Calculations on tetragonal perovskite rubidium tantalate [P4mm] with r²SCAN yield a density of 7.86 g/cm³, an energy above competing phases of 21 meV/atom and a cohesive energy of 6.28 eV/atom. Calculations on Ge3As4 [P63] with r²SCAN yield a density of 4.587 g/cm³, a mean distance to the nearest neighbour of 2.475 Å, a lattice constant a of 10.43 Å, a lattice constant c of 3.979 Å and a shortest distance from Ge to another atom of 2.474 Å.